{"compound": "ordered Ga0.5Al0.5Bi", "space_group": "R3m", "method": "r²SCAN+rVV10", "energy above hull [meV/atom]": 18, "cohesive energy [eV/atom]": 2.95, "states at Fermi level [per eV per atom]": 0.007, "unenhanced Sommerfeld coefficient [mJ/(mol K²)]": 0.032, "density [g/cm³]": 6.74, "formation energy with spin-orbit coupling [eV/atom]": 0.049}
{"compound": "Pd3CoY4", "space_group": "P4/mmm", "method": "r2SCAN", "energy above hull [meV/atom]": 26, "cohesive energy [eV/atom]": 4.88, "states at Fermi level [per eV per atom]": 0.56, "unenhanced Sommerfeld coefficient [mJ/(mol K²)]": 10.56, "density [g/cm³]": 7.26}
{"compound": "CuSnSb", "space_group": "P3m1", "method": "r²SCAN+rVV10", "energy above hull [meV/atom]": 115, "cohesive energy [eV/atom]": 3.36, "states at Fermi level [per eV per atom]": 0.39, "unenhanced Sommerfeld coefficient [mJ/(mol K²)]": 2.76, "density [g/cm³]": 7.44, "formation energy with spin-orbit coupling [eV/atom]": 0.107}
{"compound": "ordered CaZn2Sn0.5Ge1.5", "space_group": "P-4m2", "method": "r2SCAN", "energy above hull [meV/atom]": 38, "cohesive energy [eV/atom]": 2.85, "states at Fermi level [per eV per atom]": 0.15, "unenhanced Sommerfeld coefficient [mJ/(mol K²)]": 1.80, "density [g/cm³]": 5.59, "formation energy with spin-orbit coupling [eV/atom]": -0.354}